Task: estimate the r²SCAN+rVV10 result for Cl6 Li1 Rb2 Sc1 (space group #225).
Answer: electrons per atom (filled shells, Rb 4p) 6.0, band centre from the valence band top (filled shells, Rb 4p) -8.53 eV, electrons per atom (filled shells, Sc 3d) 1.5, electrons per atom (filled shells, Cl 3p) 5.6 and band centre from the valence band top (filled shells, Cl 3p) -1.38 eV

Q: What does r2SCAN give for D024 ZrPt3?
A: The formation energy is -1.12 eV per atom.
Measurements on it find a formation enthalpy of -552 kJ/mol, or -1.43 eV/atom (298 K).

Task: estimate the r2SCAN result for Cu5AuZn6 (space group Cmmm).
Answer: mean Bader basin volume (Cu) 12.7 Å³, mean Bader basin volume (Au) 19.6 Å³ and mean Bader basin volume (Zn) 12.2 Å³

Task: estimate the r²SCAN+rVV10 result for Ga1 Ni4 Sb1 Zr2 (space group #164) (remark: doubtful: it includes the strain energy of another functional's geometry).
Answer: formation energy -0.61 eV per atom

Task: estimate the r2SCAN result for Co2 Mn1 (space group #65).
Answer: unscreened plasma energy of free electrons 4.46 eV, least unscreened plasma energy over polarisations 4.31 eV, lowest plasmon 7.58 eV, plasmonic quality −ε1/ε2 at 633 nm 0.14, sunlight absorbed by an opaque piece 40 % and daylight through a 10 nm film 24 %

Task: estimate the PET-OMat-S (machine-learned potential) result for Ti1 W1 (space group #129) (remark: without LO-TO splitting).
Answer: highest zone-center phonon 253 cm⁻¹

Task: estimate the r²SCAN+rVV10 result for Y2AgTe (space group Cmcm).
Answer: energy of the cheapest swap of two unlike atoms 0.98 eV

Q: What does r²SCAN+rVV10 give for Ge1 I8 Na6 (space group #225)?
A: The electron density of states mass is 1.4 m_e, the effective density of conduction states at 300 K is 4e+19 per cm³, the distance to the next conduction band is 0.63 eV, the hole mass is 2.1 m_e, the hole density of states mass is 7.2 m_e and the effective density of valence states at 300 K is 4.8e+20 per cm³.